Computed values

Q: What does r²SCAN+rVV10 give for Mg₅Pb₂Se₇ in No. 12?
A: The conventional cell volume is 640.4 Å³ and the number of formula units Z is 2.

Task: estimate the r2SCAN result for Pb6SSe5 in C2/m.
Answer: unit-cell volume 696.1 Å³ and number of atoms in the cell 24